First-principles data

ordered Ga0.2Sc0.8N (I4/m) was studied in optB88-vdW, where its conventional cell volume (20 atoms) equals 224.9 Å³.